DFT results

## CoCs$_{3}$Br$_{5}$ [I4/mcm]
r2SCAN+U+rVV10 results
S$_{vib}$ at 50 K: 123.3 J/(mol K)
S$_{vib}$ at 100 K: 243.9 J/(mol K)
S$_{vib}$ at 200 K: 386.1 J/(mol K)
S$_{vib}$ at 298 K: 473.4 J/(mol K)
S$_{vib}$ at 600 K: 628.2 J/(mol K)
S$_{vib}$ at 1000 K: 742.5 J/(mol K)

## Ag$_{2}$PSe$_{4}$ [Cmcm]
r2SCAN meta-GGA results
S$_{vib}$ at 50 K: 67.2 J/(mol K)
S$_{vib}$ at 100 K: 142.8 J/(mol K)
S$_{vib}$ at 200 K: 241.5 J/(mol K)
S$_{vib}$ at 298 K: 305.9 J/(mol K)
S$_{vib}$ at 600 K: 424.2 J/(mol K)
S$_{vib}$ at 1000 K: 512.4 J/(mol K)

## Gd$_{2}$BaO$_{4}$ [Fd$\bar{3}$m]
r2SCAN meta-GGA results
S$_{vib}$ at 50 K: 18.9 J/(mol K)
S$_{vib}$ at 100 K: 56.7 J/(mol K)
S$_{vib}$ at 200 K: 128.8 J/(mol K)
S$_{vib}$ at 298 K: 184.8 J/(mol K)
S$_{vib}$ at 600 K: 297.5 J/(mol K)
S$_{vib}$ at 1000 K: 384.3 J/(mol K)

## Sc3AsTe3 [P21/m]
r2SCAN+rVV10 results
S$_{vib}$ at 50 K: 30.1 J/(mol K)
S$_{vib}$ at 100 K: 93.1 J/(mol K)
S$_{vib}$ at 200 K: 191.1 J/(mol K)
S$_{vib}$ at 298 K: 256.2 J/(mol K)
S$_{vib}$ at 600 K: 375.2 J/(mol K)
S$_{vib}$ at 1000 K: 463.4 J/(mol K)

## HoLiO$_{2}$ [P2$_{1}$/c]
r2SCAN meta-GGA results
S$_{vib}$ at 50 K: 5.2 J/(mol K)
S$_{vib}$ at 100 K: 19.6 J/(mol K)
S$_{vib}$ at 200 K: 52.0 J/(mol K)
S$_{vib}$ at 298 K: 80.0 J/(mol K)
S$_{vib}$ at 600 K: 141.2 J/(mol K)
S$_{vib}$ at 1000 K: 190.0 J/(mol K)

## Ba$_{2}$NO$_{6}$H$_{3}$ [P$\bar{6}$2m]
r2SCAN meta-GGA results
S$_{vib}$ at 50 K: 41 J/(mol K)
S$_{vib}$ at 100 K: 103 J/(mol K)
S$_{vib}$ at 200 K: 204 J/(mol K)
S$_{vib}$ at 298 K: 278 J/(mol K)
S$_{vib}$ at 600 K: 437 J/(mol K)
S$_{vib}$ at 1000 K: 568 J/(mol K)

## HoCoC2 [Amm2]
r2SCAN meta-GGA results
S$_{vib}$ at 50 K: 5.6 J/(mol K)
S$_{vib}$ at 100 K: 22.4 J/(mol K)
S$_{vib}$ at 200 K: 54.8 J/(mol K)
S$_{vib}$ at 298 K: 81.2 J/(mol K)
S$_{vib}$ at 600 K: 138.8 J/(mol K)
S$_{vib}$ at 1000 K: 186.4 J/(mol K)

## W2C [P-31m]
r2SCAN meta-GGA results
S$_{vib}$ at 50 K: 7.8 J/(mol K)
S$_{vib}$ at 100 K: 27.3 J/(mol K)
S$_{vib}$ at 200 K: 57.6 J/(mol K)
S$_{vib}$ at 298 K: 79.8 J/(mol K)
S$_{vib}$ at 600 K: 125.1 J/(mol K)
S$_{vib}$ at 1000 K: 161.7 J/(mol K)
experiment: W2C (phase not stated): standard entropy 19.5 cal/(mol K) (298 K)

## MnRb$_{4}$Br$_{6}$ [R$\bar{3}$c]
r2SCAN+U+rVV10 results
S$_{vib}$ at 50 K: 114 J/(mol K)
S$_{vib}$ at 100 K: 258 J/(mol K)
S$_{vib}$ at 200 K: 434 J/(mol K)
S$_{vib}$ at 298 K: 541 J/(mol K)
S$_{vib}$ at 600 K: 732 J/(mol K)
S$_{vib}$ at 1000 K: 871 J/(mol K)

## SrAu$_{2}$S$_{4}$O$_{16}$ [Fddd]
r2SCAN meta-GGA results
S$_{vib}$ at 50 K: 67 J/(mol K)
S$_{vib}$ at 100 K: 161 J/(mol K)
S$_{vib}$ at 200 K: 322 J/(mol K)
S$_{vib}$ at 298 K: 455 J/(mol K)
S$_{vib}$ at 600 K: 759 J/(mol K)
S$_{vib}$ at 1000 K: 1024 J/(mol K)

## half-Heusler PdMgSb
r2SCAN meta-GGA results
S$_{vib}$ at 50 K: 12.0 J/(mol K)
S$_{vib}$ at 100 K: 38.4 J/(mol K)
S$_{vib}$ at 200 K: 80.1 J/(mol K)
S$_{vib}$ at 298 K: 107.7 J/(mol K)
S$_{vib}$ at 600 K: 158.7 J/(mol K)
S$_{vib}$ at 1000 K: 196.8 J/(mol K)

## ScAgF$_{4}$ [P2$_{1}$/c]
r2SCAN meta-GGA results
S$_{vib}$ at 50 K: 30.6 J/(mol K)
S$_{vib}$ at 100 K: 70.2 J/(mol K)
S$_{vib}$ at 200 K: 136.8 J/(mol K)
S$_{vib}$ at 298 K: 185.4 J/(mol K)
S$_{vib}$ at 600 K: 282.6 J/(mol K)
S$_{vib}$ at 1000 K: 357.0 J/(mol K)

## stannite SnCdCu$_{2}$Se$_{4}$
r2SCAN meta-GGA results
S$_{vib}$ at 50 K: 53.6 J/(mol K)
S$_{vib}$ at 100 K: 132.0 J/(mol K)
S$_{vib}$ at 200 K: 248.0 J/(mol K)
S$_{vib}$ at 298 K: 322.4 J/(mol K)
S$_{vib}$ at 600 K: 459.2 J/(mol K)
S$_{vib}$ at 1000 K: 560.0 J/(mol K)

## PbCs$_{6}$S$_{4}$ [P6$_{3}$mc]
r2SCAN+rVV10 results
S$_{vib}$ at 50 K: 144 J/(mol K)
S$_{vib}$ at 100 K: 286 J/(mol K)
S$_{vib}$ at 200 K: 460 J/(mol K)
S$_{vib}$ at 298 K: 565 J/(mol K)
S$_{vib}$ at 600 K: 756 J/(mol K)
S$_{vib}$ at 1000 K: 895 J/(mol K)

## GaMg$_{2}$AgS$_{4}$ [I$\bar{4}$2m]
r2SCAN meta-GGA results
S$_{vib}$ at 50 K: 30.4 J/(mol K)
S$_{vib}$ at 100 K: 80.0 J/(mol K)
S$_{vib}$ at 200 K: 169.6 J/(mol K)
S$_{vib}$ at 298 K: 236.8 J/(mol K)
S$_{vib}$ at 600 K: 368.0 J/(mol K)
S$_{vib}$ at 1000 K: 468.0 J/(mol K)

## CsMnAs [P4/nmm]
r2SCAN+rVV10 results
S$_{vib}$ at 50 K: 20.4 J/(mol K)
S$_{vib}$ at 100 K: 51.9 J/(mol K)
S$_{vib}$ at 200 K: 96.3 J/(mol K)
S$_{vib}$ at 298 K: 124.5 J/(mol K)
S$_{vib}$ at 600 K: 175.8 J/(mol K)
S$_{vib}$ at 1000 K: 213.9 J/(mol K)

## kutnahorite (CaMnC$_{2}$O$_{6}$)
r2SCAN+U results
S$_{vib}$ at 50 K: 11 J/(mol K)
S$_{vib}$ at 100 K: 45 J/(mol K)
S$_{vib}$ at 200 K: 117 J/(mol K)
S$_{vib}$ at 298 K: 174 J/(mol K)
S$_{vib}$ at 600 K: 303 J/(mol K)
S$_{vib}$ at 1000 K: 415 J/(mol K)

## ZnScAlO4 [Imma]
r2SCAN meta-GGA results
S$_{vib}$ at 50 K: 3.5 J/(mol K)
S$_{vib}$ at 100 K: 19.6 J/(mol K)
S$_{vib}$ at 200 K: 65.1 J/(mol K)
S$_{vib}$ at 298 K: 109.2 J/(mol K)
S$_{vib}$ at 600 K: 212.1 J/(mol K)
S$_{vib}$ at 1000 K: 296.1 J/(mol K)

## RhBa$_{2}$O$_{3}$F [P4/nmm]
r2SCAN meta-GGA results
S$_{vib}$ at 50 K: 18.2 J/(mol K)
S$_{vib}$ at 100 K: 62.3 J/(mol K)
S$_{vib}$ at 200 K: 140.7 J/(mol K)
S$_{vib}$ at 298 K: 198.1 J/(mol K)
S$_{vib}$ at 600 K: 310.8 J/(mol K)
S$_{vib}$ at 1000 K: 398.3 J/(mol K)

## SnK$_{4}$Te$_{2}$Se$_{2}$ [Pnma]
r2SCAN+rVV10 results
S$_{vib}$ at 50 K: 83.7 J/(mol K)
S$_{vib}$ at 100 K: 190.8 J/(mol K)
S$_{vib}$ at 200 K: 330.3 J/(mol K)
S$_{vib}$ at 298 K: 415.8 J/(mol K)
S$_{vib}$ at 600 K: 570.6 J/(mol K)
S$_{vib}$ at 1000 K: 684.9 J/(mol K)

## W$_{2}$NiLi$_{2}$O$_{8}$ [P$\bar{1}$]
r2SCAN+U results
S$_{vib}$ at 50 K: 12 J/(mol K)
S$_{vib}$ at 100 K: 48 J/(mol K)
S$_{vib}$ at 200 K: 140 J/(mol K)
S$_{vib}$ at 298 K: 225 J/(mol K)
S$_{vib}$ at 600 K: 413 J/(mol K)
S$_{vib}$ at 1000 K: 569 J/(mol K)

## MnMgBiO$_{6}$ [P$\bar{1}$]
r2SCAN meta-GGA results
S$_{vib}$ at 50 K: 11.7 J/(mol K)
S$_{vib}$ at 100 K: 39.6 J/(mol K)
S$_{vib}$ at 200 K: 106.2 J/(mol K)
S$_{vib}$ at 298 K: 166.5 J/(mol K)
S$_{vib}$ at 600 K: 301.5 J/(mol K)
S$_{vib}$ at 1000 K: 411.3 J/(mol K)

## HfTi2S6 [P-31m]
r2SCAN+rVV10 results
S$_{vib}$ at 50 K: 23.4 J/(mol K)
S$_{vib}$ at 100 K: 71.1 J/(mol K)
S$_{vib}$ at 200 K: 171.0 J/(mol K)
S$_{vib}$ at 298 K: 246.6 J/(mol K)
S$_{vib}$ at 600 K: 394.2 J/(mol K)
S$_{vib}$ at 1000 K: 506.7 J/(mol K)

## BaS$_{2}$ [C2/c]
r2SCAN+rVV10 results
S$_{vib}$ at 50 K: 15.6 J/(mol K)
S$_{vib}$ at 100 K: 42.6 J/(mol K)
S$_{vib}$ at 200 K: 82.8 J/(mol K)
S$_{vib}$ at 298 K: 109.5 J/(mol K)
S$_{vib}$ at 600 K: 159.9 J/(mol K)
S$_{vib}$ at 1000 K: 197.7 J/(mol K)

## TlSn2Br5 [I4/mcm]
r2SCAN+rVV10 results
S$_{vib}$ at 50 K: 109.6 J/(mol K)
S$_{vib}$ at 100 K: 218.4 J/(mol K)
S$_{vib}$ at 200 K: 347.2 J/(mol K)
S$_{vib}$ at 298 K: 424.8 J/(mol K)
S$_{vib}$ at 600 K: 563.2 J/(mol K)
S$_{vib}$ at 1000 K: 664.8 J/(mol K)

## Ba$_{2}$CdB$_{2}$O$_{6}$ [C2/m]
r2SCAN meta-GGA results
S$_{vib}$ at 50 K: 24 J/(mol K)
S$_{vib}$ at 100 K: 78 J/(mol K)
S$_{vib}$ at 200 K: 173 J/(mol K)
S$_{vib}$ at 298 K: 244 J/(mol K)
S$_{vib}$ at 600 K: 397 J/(mol K)
S$_{vib}$ at 1000 K: 526 J/(mol K)

## open-framework Si (Si24)
r2SCAN meta-GGA results
S$_{vib}$ at 50 K: 0.10 k_B per atom
S$_{vib}$ at 100 K: 0.48 k_B per atom
S$_{vib}$ at 200 K: 1.44 k_B per atom
S$_{vib}$ at 298 K: 2.31 k_B per atom
S$_{vib}$ at 600 K: 4.16 k_B per atom
S$_{vib}$ at 1000 K: 5.63 k_B per atom
experiment: Si (diamond, Fd-3m): standard entropy 18.8 J/(mol K) (298 K)

## Ga$_{2}$MgTeO$_{6}$ [C2/c]
r2SCAN meta-GGA results
S$_{vib}$ at 50 K: 11 J/(mol K)
S$_{vib}$ at 100 K: 44 J/(mol K)
S$_{vib}$ at 200 K: 121 J/(mol K)
S$_{vib}$ at 298 K: 188 J/(mol K)
S$_{vib}$ at 600 K: 336 J/(mol K)
S$_{vib}$ at 1000 K: 457 J/(mol K)

## AlZn$_{2}$CuTe$_{4}$ [I$\bar{4}$2m]
r2SCAN+rVV10 results
S$_{vib}$ at 50 K: 48.8 J/(mol K)
S$_{vib}$ at 100 K: 124.8 J/(mol K)
S$_{vib}$ at 200 K: 236.8 J/(mol K)
S$_{vib}$ at 298 K: 310.4 J/(mol K)
S$_{vib}$ at 600 K: 445.6 J/(mol K)
S$_{vib}$ at 1000 K: 547.2 J/(mol K)

## PdPS [Pbcn]
r2SCAN+rVV10 results
S$_{vib}$ at 50 K: 6.0 J/(mol K)
S$_{vib}$ at 100 K: 20.4 J/(mol K)
S$_{vib}$ at 200 K: 49.8 J/(mol K)
S$_{vib}$ at 298 K: 73.5 J/(mol K)
S$_{vib}$ at 600 K: 121.2 J/(mol K)
S$_{vib}$ at 1000 K: 158.4 J/(mol K)

## L12 Al$_{3}$Sc [Pm$\bar{3}$m]
r2SCAN meta-GGA results
S$_{vib}$ at 50 K: 2.0 J/(mol K)
S$_{vib}$ at 100 K: 16.8 J/(mol K)
S$_{vib}$ at 200 K: 58.0 J/(mol K)
S$_{vib}$ at 298 K: 91.2 J/(mol K)
S$_{vib}$ at 600 K: 156.4 J/(mol K)
S$_{vib}$ at 1000 K: 206.4 J/(mol K)

## SnVS3 [Pnma]
r2SCAN+rVV10 results
S$_{vib}$ at 50 K: 21.0 J/(mol K)
S$_{vib}$ at 100 K: 55.0 J/(mol K)
S$_{vib}$ at 200 K: 115.5 J/(mol K)
S$_{vib}$ at 298 K: 159.0 J/(mol K)
S$_{vib}$ at 600 K: 242.5 J/(mol K)
S$_{vib}$ at 1000 K: 305.0 J/(mol K)